Computed values

We ran hybrid DFT (HSE06) on Si on B's site in BiBO3 in P21/c and found that its transition level above valence band (+1/0) is 3.32 eV, its transition level below conduction band (+1/0) is 1.10 eV, its transition level above valence band (0/-1) is 3.65 eV and its transition level below conduction band (0/-1) is 0.78 eV.
We ran r²SCAN with HSE06 band edges on the Ti vacancy in Rb₂Cu₂TiS₄ in No. 132 and found that its transition level above valence band (-2/-3) is 2.55 eV and its transition level below conduction band (-2/-3) is 0.09 eV.
When a Cl-on-O substitution in C₁₅H₁₂Br₂N₂O₃ in No. 9 (crystallographic site 4a located at 0.22, 0.09, 0.71) is calculated with DD-RSH-CAM, the transition level above valence band (+1/0) is 2.50 eV, the transition level below conduction band (+1/0) is 2.04 eV, the transition level above valence band (0/-1) is 4.34 eV and the transition level below conduction band (0/-1) is 0.20 eV.
When the F vacancy in Sc(TeO₃)F in No. 52 is calculated with DD-RSH-CAM (remark: further charges may be stable), the transition level above valence band (+1/-1) is 4.43 eV and the transition level below conduction band (+1/-1) is 1.51 eV.
When the Al vacancy in GaAlSb₂ in No. 115 is calculated with r²SCAN+rVV10 with HSE06 band edges, the transition level above valence band (-1/-2) is 0.34 eV, the transition level below conduction band (-1/-2) is 0.76 eV, the transition level above valence band (-2/-3) is 0.64 eV and the transition level below conduction band (-2/-3) is 0.46 eV.
When a Rh-on-Ti substitution in Ti₃₃.₃₃O₆₆.₆₇ glass (⟨…⟩ over sites) is calculated with hybrid DFT (HSE06) (remark: this method failed its lab check; a learned potential made the glass), the transition level above valence band (+1/0) is 1.47 eV, the transition level below conduction band (+1/0) is 2.77 eV, the transition level above valence band (0/-1) is 1.97 eV, the transition level below conduction band (0/-1) is 2.27 eV, the transition level above valence band (-1/-2) is 3.14 eV and the transition level below conduction band (-1/-2) is 1.10 eV.
We ran PBE0 on the Zn-Ga pair (Zn_{Sn}–Ga_{Sn}) in tetragonal rutile SnO₂ (remark: the host may rearrange around Ga_Sn–Zn_Sn(0); the host may rearrange around Ga_Sn–Zn_Sn(-1)) and found that its transition level above valence band (0/-1) is 1.65 eV.
We ran r²SCAN with HSE06 band edges on a N-on-O substitution in LiNbO3-type ZnGeO₃ and found that its transition level above valence band (0/-1) is 2.24 eV and its transition level below conduction band (0/-1) is 1.44 eV.
We ran r²SCAN+rVV10 with HSE06 band edges on a C-on-Sb substitution in CdAlSbTe in No. 160 and found that its transition level above valence band (0/-1) is 0.05 eV and its transition level below conduction band (0/-1) is 1.73 eV.
We ran hybrid DFT (HSE06) on the Cu-S pair (Cuᵢ–S_{O}) in baddeleyite-type HfO₂ (remark: the host may rearrange around S_O–Cu_i(+8); S_O–Cu_i(+8) may not be converged; S_O–Cu_i(+7) may not be converged; the host may rearrange around S_O–Cu_i(+7); a level of S_O–Cu_i may be missing) and found that its transition level above valence band (+8/+7) is 0.53 eV and its transition level below conduction band (+8/+7) is 5.16 eV.
When a native O interstitial in HgCdO₂ in No. 166 is calculated with r²SCAN with HSE06 band edges (remark: further charges may be stable), the transition level above valence band (0/-1) is 1.66 eV, the transition level below conduction band (0/-1) is 0.25 eV, the transition level above valence band (-1/-2) is 1.89 eV and the transition level below conduction band (-1/-2) is 0.02 eV.
We ran r²SCAN with HSE06 band edges on Ga on Ge's site in Na2Ga2GeO6 in C2/m (remark: further charges may be stable) and found that its transition level above valence band (0/-1) is 1.47 eV and its transition level below conduction band (0/-1) is 3.68 eV.
When a Ge-on-P substitution in RuP₃ in No. 2 (2i position, fractional coordinates 0.33, 0.08, 0.32) is calculated with r²SCAN with HSE06 band edges, the transition level above valence band (0/-1) is 0.04 eV and the transition level below conduction band (0/-1) is 1.89 eV.
When a Te-on-Hg antisite defect in HgCdTe₂ in No. 115 is calculated with DD-RSH-CAM (remark: further charges may be stable), the transition level above valence band (+2/+1) is 0.24 eV, the transition level below conduction band (+2/+1) is 0.72 eV, the transition level above valence band (+1/0) is 0.41 eV and the transition level below conduction band (+1/0) is 0.55 eV.
We ran hybrid DFT (HSE06) on Si on O's site in amorphous Hf2Si2O5N2 (mean over sites) (remark: this method failed its lab check in oxides; a learned potential made the glass) and found that its transition level above valence band (-1/-2) is 3.39 eV, its transition level below conduction band (-1/-2) is 1.00 eV, its transition level above valence band (+2/0) is 2.59 eV, its transition level below conduction band (+2/0) is 1.79 eV, its transition level above valence band (0/-2) is 3.50 eV and its transition level below conduction band (0/-2) is 0.88 eV.
We ran hybrid DFT (HSE06) on N on S's site in InGeS3 in P-31m and found that its transition level above valence band (+1/0) is 0.76 eV, its transition level below conduction band (+1/0) is 1.15 eV, its transition level above valence band (0/-1) is 0.95 eV and its transition level below conduction band (0/-1) is 0.96 eV.